Simulation summary

U4Al13 (Im-3m) / DFT-PBE / unit cell volume (Z = 2): 654.2 Å³ / volume per atom: 19.24 Å³
Ti2Rb2Se5 (C2/c) / r2SCAN+rVV10 / unit cell volume (36 atoms): 1022 Å³